Calculations on tetragonal BaWO4 (biaxially strained by -3% in the (001) plane, cell otherwise fixed) with HSE06 hybrid DFT yield a calculated band gap of 6.36 eV.